Computed values

zircon-type HfSiO<sub>4</sub>, Si<sub>Hf</sub>-H<sub>i</sub> complex
functional: r2SCAN meta-GGA
remark: some electrons of Si_Hf–H_i(-3) may be the host's own
metastable E(-2/-3) - E<sub>VBM</sub>: 5.53 eV

ordered Hf<sub>0.5</sub>Zr<sub>0.5</sub>O<sub>2</sub> in Pc, No. 7, Si<sub>Hf</sub>-Vac<sub>Hf</sub> complex, an ordered alloy
functional: HSE06 hybrid DFT
remark: the host may rearrange around Si_Hf–v_Hf(-1)
metastable E(-1/-2) - E<sub>VBM</sub>: 1.82 eV
metastable E<sub>CBM</sub> - E(-1/-2): 3.77 eV

β-Ga<sub>2</sub>O<sub>3</sub> in C2/m, No. 12, Cl<sub>O</sub>-Ge<sub>Ga</sub> complex
functional: r2SCAN meta-GGA
metastable E(+2/+1) - E<sub>VBM</sub>: 3.03 eV
metastable E(+1/0) - E<sub>VBM</sub>: 2.79 eV

β-Si<sub>3</sub>N<sub>4</sub>, C<sub>N</sub>-O<sub>i</sub> complex
functional: HSE06 hybrid DFT
remark: the host may rearrange around C_N–O_i(-3)
metastable E(-2/-3) - E<sub>VBM</sub>: 3.33 eV
metastable E<sub>CBM</sub> - E(-2/-3): 2.44 eV

4H-SiC in P6<sub>3</sub>mc, No. 186, As<sub>Si</sub>-P<sub>C</sub> complex
functional: HSE06 hybrid DFT
remark: As_Si–P_C(0) can rearrange into a lower defect
metastable E(+1/0) - E<sub>VBM</sub>: 2.47 eV
metastable E<sub>CBM</sub> - E(+1/0): 0.67 eV

ZrSiO<sub>4</sub> in I4<sub>1</sub>/amd, No. 141, La<sub>Zr</sub>-H<sub>i</sub> complex
functional: r2SCAN meta-GGA
metastable E(0/-1) - E<sub>VBM</sub>: 5.22 eV
metastable E(-1/-2) - E<sub>VBM</sub>: 2.98 eV

monoclinic ZrO2 in P21/c, interstitial O
functional: HSE06 hybrid DFT
metastable E(+2/+1) - E<sub>VBM</sub>: 1.00 eV
metastable E<sub>CBM</sub> - E(+2/+1): 4.21 eV
metastable E(+1/0) - E<sub>VBM</sub>: 0.95 eV
metastable E<sub>CBM</sub> - E(+1/0): 4.26 eV
metastable E(0/-1) - E<sub>VBM</sub>: 2.93 eV
metastable E<sub>CBM</sub> - E(0/-1): 2.28 eV

wurtzite AlN in P63mc, C on N's site next to Mg on Al's site
functional: r2SCAN meta-GGA
remark: C_N–Mg_Al(+4) can rearrange into a lower defect; C_N–Mg_Al(+4) may not be converged
metastable E(+4/+3) - E<sub>VBM</sub>: 0.20 eV

hexagonal La2O3 in P-3m1, Y on La's site next to a vacancy of La
functional: HSE06 hybrid DFT
metastable E(-2/-3) - E<sub>VBM</sub>: 1.14 eV
metastable E<sub>CBM</sub> - E(-2/-3): 4.16 eV

cubic diamond (C), Al<sub>C</sub>-C<sub>i</sub> complex
functional: r2SCAN meta-GGA
remark: Al_C–C_i(+2) has rearranged away from the named sites
metastable E(+2/+1) - E<sub>VBM</sub>: 0.95 eV

MgO in Fm-3m, Ga on Mg's site next to Sc on Mg's site
functional: r2SCAN meta-GGA
metastable E(+2/+1) - E<sub>VBM</sub>: 4.55 eV
metastable E(+1/0) - E<sub>VBM</sub>: 4.10 eV

Si2N2O in Cmc21, P on Si's site next to interstitial H
functional: r2SCAN meta-GGA
remark: P_Si–H_i(+2) is lower with its parts further apart
metastable E(+2/+1) - E<sub>VBM</sub>: 2.58 eV

Si, Si<sub>i</sub>
functional: r2SCAN meta-GGA
metastable E(+2/+1) - E<sub>VBM</sub>: 0.42 eV
metastable E(+1/0) - E<sub>VBM</sub>: 0.46 eV

alpha-quartz SiO<sub>2</sub>, F<sub>i</sub>-H<sub>i</sub> complex
functional: HSE06 hybrid DFT
metastable E(0/-1) - E<sub>VBM</sub>: 7.77 eV
metastable E<sub>CBM</sub> - E(0/-1): 0.01 eV
metastable E(-1/-2) - E<sub>VBM</sub>: 5.29 eV
metastable E<sub>CBM</sub> - E(-1/-2): 2.50 eV

CuAu-I ordered InGaAs2 in P-4m2, Sn on In's site next to interstitial H, an ordered alloy
functional: HSE06 hybrid DFT
metastable E(+1/0) - E<sub>VBM</sub>: 0.10 eV
metastable E<sub>CBM</sub> - E(+1/0): 0.53 eV